Calculated properties

crystal  space group  functional  resistivity times mean free path along worst axis [×10⁻¹⁶ Ω m²]  spin polarisation of current [%]
orthorhombic Y₂Sc₅Ni₂  Cmce  DFT (r2SCAN)  46.7  -6